* CsTi28B32O8N8 (P-6m2): r2SCAN+rVV10 volume of the unit cell 777.7 Å³, number of formula units Z 1, volume per atom 10.10 Å³
* Lu4ScGaAl2O12 (R3): PBEsol conventional cell volume (hexagonal axes, 60 atoms) 686.0 Å³
* GdPd2Ge2 (Fmmm): r²SCAN cell volume (Z = 4) 368.0 Å³
* Pt2Co4Ni3IrAl10 (Cm): r²SCAN (remark: doubtful) cell volume (40 atoms) 500.3 Å³
* potassium chloride (Cmcm): HSE06+D3 volume of the conventional unit cell 220.2 Å³, number of formula units Z 4
* Ti3Co4In (R-3m): r²SCAN unit-cell volume (hexagonal axes) 326.9 Å³, number of formula units Z 3
* RbAgO (I4/mmm): r²SCAN cell volume (24 atoms) 585.7 Å³
* Sc2OS (R-3m): r2SCAN-L unit-cell volume (hexagonal axes) 170.7 Å³, number of formula units Z 3, volume per atom 14.22 Å³
* Ca3MgTe4 (Cmmm): r2SCAN+rVV10 unit cell volume (Z = 2) 490.2 Å³, volume per atom 30.64 Å³
* TaTi2C (Cmmm): PET-OMat-S (machine-learned potential) volume of the unit cell (Z = 2) 116.0 Å³, volume per atom 14.50 Å³
* Nb4AlN5 (R-3m): MACE-MPA-0 (machine-learned potential) cell volume (hexagonal axes, Z = 3) 314.7 Å³
* Ta4Au (Fmmm): PBEsol unit cell volume (20 atoms) 348.7 Å³, volume per atom 17.43 Å³